DFT results

ordered Ba2.5Sr0.5Ag [Immm] / DFT (r2SCAN) / volume of the unit cell (16 atoms) 823.2 Å³
P2-sodium cobalt oxide [P63/mmc] / r2SCAN+U / unit cell volume 74.80 Å³ / number of formula units Z 2 / volume per atom 9.350 Å³